Calculations on NaInGeS₄ (space group Cmcm) with r²SCAN+rVV10 shifted to the HSE06 gap yield a refractive index at 589 nm (along a) of 2.19, a refractive index at 589 nm (along b) of 2.37 and a refractive index at 589 nm (along c) of 2.36.

With r²SCAN, we obtain for Sr3Pt3Sn (space group Cmcm) a unscreened plasma energy of free electrons of 3.17 eV, a least unscreened plasma energy over polarisations of 1.90 eV, a lowest plasmon of 11.13 eV, a plasmonic quality −ε1/ε2 at 633 nm of 0.08, a sunlight absorbed by an opaque piece of 47 % and a daylight through a 10 nm film of 41 %.

Calculations on NbV₂S (space group Cmcm) with r²SCAN yield a states at the Fermi level of 0.88 per eV per atom.

With rev-vdW-DF2, we obtain for BiSb2Te3 (space group P-3m1) a lattice constant a of 4.378 Å, a lattice constant c of 24.00 Å, a density of 6.966 g/cm³ and a mean distance to the nearest neighbour of 3.066 Å.

Calculations on cuprite (Cu₂O) (+1.5% shear deformation between [110] and [001]) with rigid-ion Morse (force field) yield a lowest optical phonon at the zone centre (negative if imaginary) of -35.31 cm⁻¹.

With r²SCAN+rVV10, we obtain for K3Na3CdCl8 (space group R-3m) a hole mass (in the ab plane) of 4.4 m_e and a hole mass (along c) of 11 m_e.

Calculations on P4/mmm MnPd(110) on Fddd TiSi2(001) with r²SCAN+rVV10 yield a work of separation of 3.14 J/m², a shortest distance across of 2.39 Å and a contact potential of 0.444 eV.

Calculations on K₂LaSbTe₃S (space group Pm) with PET-OMat-S+D3(BJ) (machine-learned potential) yield a volume of 34.1 Å³ per atom.

Calculations on Ag3CrF6 (space group R-3c) with r²SCAN+U yield a hole mass (in the ab plane) of 9.8 m_e and a hole mass (along c) of 15 m_e.

With a hydrogen-like model (on r²SCAN+rVV10's band mass), we obtain for Se-site Sb in As₂Te₂Se (space group R3̄m) (remark: a hydrogen-like estimate) a defect's acceptor level, above the valence-band top of 0.00 eV and a defect's deepest level, from the nearer band edge of 0.00 eV.

With HSE06, we obtain for In2PSb (space group Cm) a calculated smallest direct gap of 0.457 eV and a hole mass (harmonic mean over directions) of 0.092 m_e.

Calculations on orthorhombic MgB₄(101)/cubic NaF(100) with r²SCAN+rVV10 with HSE06 band edges yield a valence offset (film less substrate) of 8.00 eV and a conduction offset (film less substrate) of -0.16 eV.